NbS (niobium monosulfide) [Pnma, No. 62]; r2SCAN; ε2^inter(3 eV) 15; ε2^inter(5 eV) 7.5
intermetallic Y3Ni3Ga [Cmcm, No. 63]; r2SCAN; ε2^inter(3 eV) 11; ε2^inter(5 eV) 5.4